Mn2P4O13 (P21/c) by r²SCAN+U -> elastic constant C11 102 GPa, elastic constant C12 36.3 GPa, elastic constant C13 33.1 GPa, elastic constant C22 94.4 GPa, elastic constant C23 7.7 GPa, elastic constant C33 139 GPa